{"compound": "SnCuScS3", "space_group": "Cmc21", "method": "r²SCAN", "unit-cell volume [Å³]": 489.5, "number of formula units Z": 4}
{"compound": "α-Bi2O5Se", "method": "HSE06", "unit-cell volume (Z = 8) [Å³]": 1059}
{"compound": "AgLiF4", "space_group": "I4/mcm", "method": "r2SCAN+rVV10", "unit-cell volume (Z = 4) [Å³]": 274.3}
{"compound": "Al2CoRu", "space_group": "Fm-3m", "method": "PBEsol", "conventional cell volume [Å³]": 196.4, "number of atoms in the cell": 16}